{"compound": "Tl4OsO5", "space_group": "I4", "method": "r2SCAN+rVV10", "hole mass (in the ab plane) [m_e]": 1.8, "hole mass (along c) [m_e]": 4.8}
{"compound": "Pa3TeBr7", "space_group": "P3m1", "method": "r2SCAN+rVV10", "hole mass (in the ab plane) [m_e]": 14, "hole mass (along c) [m_e]": 35}
{"compound": "GaYCl4", "space_group": "C2/c", "method": "r2SCAN+rVV10", "hole mass (at 11° from c) [m_e]": 1.8, "hole mass (at 11° from the normal to the bc plane) [m_e]": 13, "hole mass (along b) [m_e]": 35}
{"compound": "VZrO4", "space_group": "Cmmm", "method": "r2SCAN+U", "hole mass (along c) [m_e]": 1.1, "hole mass (along b) [m_e]": 2.7}
{"compound": "Fr5HCl4", "space_group": "Immm", "method": "r2SCAN+rVV10", "hole mass (along b) [m_e]": 1.0, "hole mass (along a) [m_e]": 5.9}
{"compound": "ScMn3Bi4O12", "space_group": "C2", "method": "r2SCAN+U", "hole mass (at 2° from a) [m_e]": 1.5, "hole mass (along b) [m_e]": 3.4, "hole mass (at 2° from the normal to the ab plane) [m_e]": 8.8}
{"compound": "LaGeTe3", "space_group": "P21/c", "method": "r2SCAN+rVV10", "hole mass (normal to the ab plane) [m_e]": 0.45, "hole mass (along b) [m_e]": 0.80, "hole mass (along a) [m_e]": 1.9}
{"compound": "MgTlLiF6", "space_group": "P42nm", "method": "r²SCAN", "hole mass (in the ab plane) [m_e]": 1.9}
{"compound": "CaWON2", "space_group": "P1", "method": "r²SCAN", "hole mass (at 25° from the normal to the bc plane) [m_e]": 0.64, "hole mass (at 25° from the normal to the ac plane) [m_e]": 0.86, "hole mass (along [111]) [m_e]": 16}
{"compound": "C14H4Cl2N2O6", "space_group": "P21/c", "method": "r2SCAN+rVV10", "hole mass (along b) [m_e]": 3.5, "hole mass (at 8° from [10−1]) [m_e]": 20}
{"compound": "Fe2Tl3S4", "space_group": "Pnma", "method": "r²SCAN", "hole mass (along b) [m_e]": 1.8, "hole mass (along a) [m_e]": 5.7, "hole mass (along c) [m_e]": 9.9}
{"compound": "SnNaKS2", "space_group": "C2/m", "method": "r2SCAN+rVV10", "hole mass (at 4° from c) [m_e]": 1.9, "hole mass (along b) [m_e]": 3.9, "hole mass (at 4° from the normal to the bc plane) [m_e]": 12}